First-principles data

## MoNb3Ti2Si2 (#5)
PET-MAD-S 1.6 (machine-learned potential) results
enthalpy of formation: -0.47 eV per atom

## Ga10PdLa2 (#139)
DFT-r2SCAN results
magnitude of CQ(Pd): 10.0 MHz
max. NQR freq. (Pd): 3.01 MHz

## ZnMoZr2 (#123)
DFT-r2SCAN results
Re εr at 633 nm wavelength: 4.6
Im(ε) at 633 nm: 18

## Al2LaBa2Sb4 (#12)
r²SCAN+rVV10 results
Ba 5p orbital occupancy per atom: 6.0
EF-referenced center of mass of the occupied Ba 5p partial DOS: -14.77 eV
La 5d orbital occupancy per atom: 2.1
La 4f orbital occupancy per atom: 0.2
EF-referenced center of mass of the occupied La 4f partial DOS: -1.99 eV
Al 3p orbital occupancy per atom: 1.9

## MoW2Nb (#225), (1 1 0) facet, film 11.2 angstroms in thickness
DFT-HSE06 results
work function φ: 4.69 eV

## Ga2La2PbBaO8 (#4)
DFT-HSE06 results
computed direct band gap: 5.03 eV
computed band gap including spin-orbit coupling: 4.66 eV

## Ca2TeF2 (#139)
DFT-r2SCAN results
first-neighbor distance r(Ca–F): 2.34 Å
first-neighbor distance r(Ca–Te): 3.36 Å

## Dy4Na5Si4O16F (#82)
DFT-r2SCAN results
n (E ⊥ c): 1.718
nc: 1.732

## SrBa2Sb2 (#14)
r²SCAN+rVV10 results
first-neighbor distance r(Sr–Sb): 3.15 Å
first-neighbor distance r(Ba–Sb): 3.47 Å

## monoclinic NbAlO4, n-type conduction
HSE06 with spin–orbit coupling results
Seebeck coefficient α for a doping density of 1e+18/cm³ at 900 K: -749 μV K⁻¹
Seebeck coefficient α for a doping density of 1e+19/cm³ at 900 K: -551 μV K⁻¹
Seebeck coefficient α for a doping density of 1e+20/cm³ at 900 K: -354 μV K⁻¹
Seebeck coefficient α for a doping density of 1e+21/cm³ at 900 K: -166 μV K⁻¹

## Mn2GeO4 (Pbam)
DFT-HSE06 results
computed E_gap: 2.43 eV

## Au9Pd3La (#12)
DFT-r2SCAN results
ħω_p (intraband, unscreened): 4.32 eV
minimum unscreened plasma energy over polarizations: 3.60 eV
localised surface plasmon Q factor (−ε1/ε2) for 633 nm light: 0.13
solar energy absorption of an opaque layer: 39 %
visible light transmittance of a 10 nm film: 25 %
spectral extent of optical hyperbolicity: 0.00 eV

## Zn2Mg2SrSi2 (#166)
DFT-r2SCAN results
CIELAB lightness L*: 76
CIELAB a* (+ red, − green): -5
CIELAB yellow-blue coordinate b*: 0.00
colour coordinate C* (CIELAB): 5

## Al2Ga2As2O9 (#55)
DFT-HSE06 results
computed E_gap: 5.00 eV

## Hg3Pb3S2Te4 (#156)
DFT-PBEsol results
enthalpy of formation: -0.14 eV per atom

## Be2MgCaH8 (#147)
DFT-r2SCAN results
H 1s orbital occupancy per atom: 1.3
mean energy of the filled hydrogen 1s states measured from the valence band edge: -2.35 eV